Calculated properties

r²SCAN gives the 151Eu Mössbauer spectrum of Eu3Ta2N6 (I4/mmm) an average isomer shift relative to EuF3 of -5.3 mm/s.